DFT results

With HSE06 under pressure (with r2SCAN's cells and pressures), we obtain for Na4SrP2 (R-3m) a HSE06 minimum direct gap deformation potential dE_g^dir/d ln V of -3.66 eV.
Calculations on Lu3Ru11B4 (P6/mmm) with DFT (r2SCAN) yield a volumetric mass density of 10.95 g/cm3, an energy of cohesion of 6.22 eV atom⁻¹ and a DOS(E_F) of 0.70 per eV per atom.
Calculations on Pd4ZnAl3 (P4/mmm) with DFT (r2SCAN) yield a volumetric mass density of 8.40 g/cm3, a decomposition energy ΔE_d (compound minus competing phases) of 19 meV/atom, an energy of cohesion of 4.41 eV atom⁻¹ and a DOS(E_F) of 0.32 per eV per atom.
Calculations on orthorhombic Na₂AgO₂ (Immm) with DFT (r2SCAN) yield a largest local moment of 0.37 μB, a μ_0M of 0.00 T and a magnetic energy difference ΔE = E_other − E_FM (lowest-energy other order) of -16 meV per magnetic atom.